Computed values

1. Er/GaP(110) Schottky contact: DFT (r2SCAN) specific interfacial energy -2.22 J/m2
2. monoclinic yttrium pentaphosphide in P2₁/m, +2% uniaxial strain along [100]: hybrid DFT (HSE06) calculated bandgap energy 0.69 eV
3. rhombohedral Y₃Ga₂Al₂N₇ in R3m: hybrid DFT (HSE06) atomic volume 11.2 A^3/atom
4. monoclinic CsTi(C₂O₄)₂·5H₂O in P2₁/m: r2SCAN+U+rVV10 atomic volume 9.7 A^3/atom
5. TbAs(100) (Fm-3m) grown on KHoS₂(10-14) (R-3m): r2SCAN+rVV10 minimum interfacial distance 2.78 Å, interface dipole 0.89 eV
6. Pd2AgBi2 in Immm: DFT (r2SCAN) electronic density of states at the Fermi level N(EF) 0.42 per eV per atom
7. orthorhombic CsK₂CaBr₅ in Immm: r2SCAN+rVV10 conduction-band density-of-states effective mass 0.40 mₑ, conduction band effective density of states Nc at room temperature 6.4e+18 per cm³, energy separation between the two lowest conduction bands 0.78 eV, hole effective mass 1.9 mₑ, density-of-states mass md* for holes 7.4 mₑ, effective DOS Nv (T = 300 K) 5.1e+20 per cm³
8. cubic LaCu₃Ni₄O₁₂ in Im-3: r2SCAN+U imaginary part of the dielectric constant due to interband transitions at 0.5 eV 24, imaginary part of the dielectric constant due to interband transitions at 0.75 eV 15, imaginary part of the dielectric constant due to interband transitions at 1 eV 14, imaginary part of the dielectric constant due to interband transitions at 1.25 eV 11, imaginary part of the dielectric constant due to interband transitions at 1.5 eV 9.0, imaginary part of the dielectric constant due to interband transitions at 2 eV 7.5
9. Cu6AgSn in P-6m2: DFT (r2SCAN) imaginary part of the dielectric constant due to interband transitions at 0.5 eV 78, imaginary part of the dielectric constant due to interband transitions at 0.75 eV 55, imaginary part of the dielectric constant due to interband transitions at 1 eV 57, imaginary part of the dielectric constant due to interband transitions at 1.25 eV 38, imaginary part of the dielectric constant due to interband transitions at 1.5 eV 19, imaginary part of the dielectric constant due to interband transitions at 2 eV 8.6
10. CeCuS2 in P21/c: DFT (r2SCAN) E_form -1.64 eV/atom
11. monoclinic Ba₃Mn₂Ge₄O₁₄ in C2: r2SCAN+U shifted to the HSE06 gap n∞ 1.83, high-frequency dielectric constant 3.36, index of refraction at 589 nm 1.87, Δn(λ → ∞) 0.079, refractive-index anisotropy at 589 nm 0.093, Abbe number 31
12. (0001) trigonal NiCoAsO₆ surface in P-31c, a half-occupied layer of Ni termination above 3 O: DFT (r2SCAN) local moment on the nickel atoms nearest the surface 1.52 Bohr magnetons, local moment on the cobalt atoms nearest the surface 0.95 Bohr magnetons
13. hexagonal GdMgAg in P-62m: DFT (r2SCAN) rigidity modulus 22.3 GPa, Young's modulus 59.4 GPa, Poisson's ratio σ 0.33, ρ 6.69 g/cm3, bulk modulus 58.8 GPa, elastic anisotropy (universal index) 0.82
14. tetragonal MnFeCo₂ in P4/mmm: DFT (r2SCAN) Mn 3d PDOS at EF (states/eV/Mn atom) 0.32, Fe 3d PDOS at EF (states/eV/Fe atom) 0.080, Co 3d PDOS at EF (states/eV/Co atom) 0.61
15. rhombohedral Zn₁₃Al₂ in R-3m, neutral interstitial aluminum (Alᵢ), 30-atom cell: DFT (r2SCAN) maximum change in position of a host atom 0.182 Å
16. monoclinic Sr₂CaPtO₆ in P2₁/c: DFT (r2SCAN) E_form -2.16 eV/atom